First-principles data

1. intermetallic AuPd2In (space group P3m1): PET-OMat-S (machine-learned potential) unit cell volume (Z = 1) 71.37 Å³
2. sodium calcium antimonide NaCaSb (space group Pnma): HSE06+D3 unit cell volume 324.4 Å³, number of formula units Z 4, volume per atom 27.03 Å³
3. cubic indium mononitride: r2SCAN meta-GGA unit cell volume 125.4 Å³, number of atoms in the cell 8
4. ScInGaAlO6 (space group R3): r2SCAN meta-GGA unit cell volume (hexagonal axes) 309.8 Å³, number of formula units Z 3